Computed values

formula  functional  remark  result
CaAg(010) (Cmcm)/potassium antimonide (0001) (P63/mmc), fit 4  r2SCAN+rVV10 with HSE06 band edges  this method failed a lab check: a barrier's change between two metals on one substrate  Φ_Bn -0.393 eV; Φ_Bp 1.26 eV
molybdenum phosphide (10-10) (P-6m2)/barium hydride iodide (001) (P4/nmm)  r2SCAN+rVV10 with HSE06 band edges  this method failed a lab check: a barrier's change between two metals on one substrate  Φ_Bn 2.53 eV; Φ_Bp 0.966 eV
vanadium pentoxide (001) (shcherbinaite structure) covered by copper(111)  r2SCAN+rVV10 with HSE06 band edges  -  Φ_Bn 0.469 eV
alumina(0001) (corundum structure) covered by ruthenium aluminide (110)  r2SCAN+rVV10 with HSE06 band edges  -  Φ_Bn 5.07 eV
yttrium disilicide (103) (I41/amd)/molybdenum ditelluride (0001) (P63/mmc)  r2SCAN+rVV10 with HSE06 band edges  this method failed a lab check: a barrier's change between two metals on one substrate  Φ_Bn 0.291 eV; Φ_Bp 0.917 eV
titanium diantimonide contact to gallium antimonide (001)  r2SCAN with HSE06 band edges  this method failed its lab check  Φ_Bn 0.46 eV; Φ_Bp 0.08 eV
VRh contact to aluminum nitride (0001)  r2SCAN with HSE06 band edges  this method failed its lab check  Φ_Bn 2.94 eV; Φ_Bp 2.67 eV
hafnium nitride contact to β-Ga2O3(010)  r2SCAN with HSE06 band edges  this method failed its lab check  Φ_Bn 0.12 eV; Φ_Bp 4.07 eV
TiSe on SiGe(001)  r2SCAN with HSE06 band edges  this method failed its lab check  Φ_Bn 0.88 eV; Φ_Bp 0.16 eV
Imm2 Cu2GeTe3(010) on R32 Ga7Te10(01-12)  r2SCAN+rVV10 with HSE06 band edges  this method failed a lab check: a barrier's change between two metals on one substrate  Φ_Bn 1.07 eV; Φ_Bp 0.420 eV
Fm-3m TaN(100) on F-43m TaRuSb(100)  r2SCAN+rVV10 with HSE06 band edges  this method failed a lab check: a barrier's change between two metals on one substrate  Φ_Bn 0.583 eV; Φ_Bp 0.664 eV
chromium dioxide (110) (P42/mnm)/silicon(100) (Fd-3m)  r2SCAN+rVV10 with HSE06 band edges  this method failed a lab check: a barrier's change between two metals on one substrate  Φ_Bn 0.926 eV; Φ_Bp 0.190 eV